Simulation summary

| formula | symmetry | case | method | remark | result |
|---|---|---|---|---|---|
| orthorhombic SrCaMgPAs | Cmc2₁ | at 1 GPa | DFT-PBEsol | - | lowest optical phonon at the zone centre (negative if imaginary) 80.95 cm⁻¹ |
| monoclinic Nb₂Te₂Se | C2/m | - | DFT-HSE06 | - | computed band gap with spin-orbit coupling 0.00 eV |
| RuZn2Al | Immm | - | DFT-r2SCAN | - | quadrupole coupling size (Zn) 9.91 MHz; highest NQR line (Zn) 2.96 MHz; field gradient Vzz (Al) 3.73 ×10²¹ V/m²; field gradient's asymmetry (Al) 0.60; quadrupole coupling size (Al) 13.2 MHz; highest NQR line (Al) 3.74 MHz |
| F-43m AlSb(110) on Fddd RuAl2(111) | - | - | r²SCAN+rVV10 | - | work of separation 1.64 J/m²; shortest distance across 2.47 Å; interface dipole 0.284 eV |
| monoclinic La₄Ir₂Sn₃Ge₂ | C2/m | - | DFT-r2SCAN | - | interband ε2 (0.5 eV) 30; interband ε2 (0.75 eV) 22; interband ε2 (1 eV) 23; interband ε2 (1.25 eV) 21; interband ε2 (1.5 eV) 21; interband ε2 (2 eV) 18 |
| primitive tetragonal DyRh₄B₄ | - | - | DFT-r2SCAN | - | highest phonon frequency 758 cm-1; mean phonon frequency 289 cm-1; Debye temperature of the mean phonon frequency 555 K; widest phonon gap 147 cm-1; zero point energy 53.8 meV/atom; isochoric specific heat at 298 K 0.300 J/(g K) |
| orthorhombic GaAl₄As₄Sb | Imm2 | - | GW (G0W0@r²SCAN) | - | computed band gap 1.88 eV |
| Ca2NiTiO6 | R-3 | - | r²SCAN+U | - | nearest neighbours (Ni–O) 1.86 Å; nearest neighbours (Ti–O) 1.94 Å; nearest neighbours (Ca–O) 2.34 Å |
| Pm-3m BaSnO3(110) on Fm-3m HfO2(110) | - | - | r²SCAN+rVV10 with HSE06 band edges | - | valence offset (film less substrate) -0.54 eV; conduction offset (film less substrate) -3.39 eV |
| Si₀.₅₉Ca₀.₂₆B₀.₁₅O₀.₈₅N₀.₅₄₃ glass | - | - | r²SCAN with HSE06's shift | a learned potential made the glass | computed Tauc gap 5.454 eV; refractive index at 633 nm 1.735 |
| glassy Ti₅₅Al₂₇Nb₁₈ | - | - | DFT-r2SCAN | a learned potential made the glass; some cells are partly ordered | harmonic heat capacity (100 K) 0.263 J/(g K); harmonic heat capacity (150 K) 0.358 J/(g K); harmonic heat capacity (200 K) 0.408 J/(g K); harmonic heat capacity (250 K) 0.436 J/(g K); harmonic heat capacity (300 K) 0.453 J/(g K); harmonic heat capacity (400 K) 0.470 J/(g K) |
| Sr5Sn2P6 | Pbam | (100) surface, ending in half a plane of Sr over P, from the bulk band edges | DFT-HSE06 | - | surface electron affinity 2.13 eV |
| rhombohedral Ba₄ZrTi₃O₁₂ | R3̄m | - | DFT-r2SCAN | has imaginary modes | electronic permittivity 4.75; refractive index 2.18; birefringence 0.082; reflectance below the gap 0.138; electronic polarisability 37.5 Å³ per formula unit; highest polar longitudinal frequency 785 cm-1 |
| orthorhombic Ba₅AlMo₂O₁₁ | Pnma | - | r²SCAN+U | - | field gradient Vzz (Al) -1.52 ×10²¹ V/m²; field gradient's asymmetry (Al) 0.54; quadrupole coupling size (Al) 5.39 MHz; highest NQR line (Al) 1.54 MHz |
| monoclinic ZrPtSi₃ | P2/m | with the lattice vectors of ZrNiSi₃ | HSE03 | - | density of states within about 0.2 eV of the Fermi level 0.187 states/eV per atom |
| cubic Sr₂CaMoO₆ | Fm3̄m | n-type conduction | HSE06+SOC | - | highest power factor over relaxation time (300 K) 20 ×10¹⁰ W/(m K² s); highest power factor over relaxation time (600 K) 53 ×10¹⁰ W/(m K² s); highest power factor over relaxation time (900 K) 76 ×10¹⁰ W/(m K² s) |
| tetragonal SrAl₃Si | I4mm | - | DFT-r2SCAN | - | unscreened plasma energy of free electrons 5.15 eV; least unscreened plasma energy over polarisations 3.02 eV; lowest plasmon 13.40 eV; sunlight absorbed by an opaque piece 41 %; daylight through a 10 nm film 15 %; width of hyperbolic range 0.02 eV |
| monoclinic CsRbTl₂F₄ | P2/m | - | DFT-r2SCAN | - | distance to the next valence band 0.42 eV |
| Ta2InSe2S2 | Cm | - | PET-OMat-S (machine-learned potential) | - | bulk modulus 40 GPa |
| monoclinic La₂Ag₂Ga | C2/m | - | DFT-r2SCAN | - | electrons per atom (filled shells, La 5d) 2.2; band centre from the Fermi level (filled shells, La 5d) -1.72 eV; electrons per atom (filled shells, La 4f) 0.1; band centre from the Fermi level (filled shells, La 4f) -1.39 eV; electrons per atom (filled shells, Ag 4d) 9.7; band centre from the Fermi level (filled shells, Ag 4d) -5.13 eV |
| orthorhombic CuZn₂F₆ | Pnnm | - | r²SCAN+U | - | energy above hull 37 meV/atom; density 4.72 g/cm³ |
| rhombohedral K₃In₃SnS₈ | R3̄m | - | r²SCAN+rVV10 | - | mean electron effective mass 0.47 electron masses |
| tetragonal CrNi₁₂Pt₃ | P4/mmm | - | DFT-r2SCAN | - | sizes of spin moments (with spin-orbit coupling, Cr) 2.79 μB; sizes of spin moments (with spin-orbit coupling, Pt) 0.35 μB; net spin moment (with spin-orbit coupling) 9.22 μB per formula unit |
| Pd₃Hf/a-Al₂O₃ stack | - | - | r²SCAN with HSE06 band edges | a learned potential made the glass; doubtful | hole barrier 3.98 eV |
| tetragonal Al₄PAs₂Sb | P4̄m2 | with the lattice vectors of Ga₄PAs₂Sb | DFT-r2SCAN | doubtful | lowest optical phonon at the zone centre (negative if imaginary) 71.37 cm⁻¹ |
| MgS₀.₈₈₉Se₀.₁₁₁ | F4̄3m | random substitutional alloy | r²SCAN+rVV10 | - | formation energy -1.62 eV per atom |
| orthorhombic TiGa | Cmcm | - | DFT-r2SCAN | - | computed band gap 0.00 eV |
| Ni2CuSn | P4/mmm | - | DFT-r2SCAN | - | density of states within about 0.4 eV of the Fermi level 0.492 states/eV per atom |
| ZrTiAsP | P63mc | - | DFT-r2SCAN | - | resistivity times mean free path along worst axis 43.2 ×10⁻¹⁶ Ω m² |
| tetragonal Cu₂InGaTe₄ | I4̄2m | - | HSE06+SOC | - | undoped Seebeck coefficient (a, 300 K) -426 μV/K; undoped Seebeck coefficient (a, 600 K) -269 μV/K; undoped Seebeck coefficient (a, 900 K) -202 μV/K; undoped Seebeck coefficient (c, 300 K) -335 μV/K; undoped Seebeck coefficient (c, 600 K) -194 μV/K; undoped Seebeck coefficient (c, 900 K) -138 μV/K |
| cubic LaPd₂ | Fd3̄m | - | DFT-r2SCAN | doubtful: two programs disagree under PBEsol | formation energy -0.82 eV per atom |
| tetragonal CsNaOsO₄ | I4̄ | - | BLYP | - | volume 25.2 Å³ per atom |